| crystal | symmetry | case | theory | remark | VBM depth below vacuum [eV] | experimental value |
|---|---|---|---|---|---|---|
| ZnHfN2 | R-3m | (11-20) surface, 5.0 Å film | vdW-DF3-opt1 | - | 4.22 | - |
| Ga2 O4 Sr1 (100) surface | P21/c | O termination above Sr, from the bulk band edges | r²SCAN | - | 6.31 | - |
| La4 Li1 Ni1 O8 (110) surface | Cmmm | a half layer of Li termination above La, from the bulk band edges | HSE06 | - | 4.46 | - |
| Be1 Mg1 Se2 (102) surface | I-42d | Se termination above Mg2Be2Se2, from the bulk band edges | HSE06 | - | 6.60 | - |
| Ba1 F7 Mg1 Mn1 (010) surface | P21/c | F termination above F (out of 3 F), 2 F (out of 3 F) and Mg, from the bulk band edges | r²SCAN+U | - | 8.24 | - |
| B3 S10 Tl3 (112) surface | P-1 | 2 S termination above 2 S and S, from the bulk band edges | HSE06 | - | 5.97 | - |
| ordered CuAlTe1.5Se0.5 (20-1) surface | C2 | Cu termination above Se, from the bulk band edges | HSE06 | - | 5.47 | - |
| Ag2PdF4 | I4/mmm | (213) surface, ending in F (out of AgF2) over AgF (out of AgF2) and Pd, from the bulk band edges | r²SCAN | - | 6.64 | - |
| Mn2 O8 Sr3 (0001) surface | R-3m | Sr termination above 3 O, from the bulk band edges | HSE06 | - | 4.70 | - |
| ST12 Ge (101) surface | - | Ge termination above 2 Ge, from the bulk band edges | r²SCAN | - | 5.38 | Ge (Fd-3m): surface ionisation energy = 4.8 eV (photoelectric threshold) |
| O8 Sn1 Ti3 (101) surface | P2/m | - | r²SCAN | - | 8.15 | - |
| Ga3TeSeS | - | Al substituting for Ga (next to 1 Ga and 3 Se) in a sheet, 1 in 18 | PBEsol | doubtful | 5.15 | - |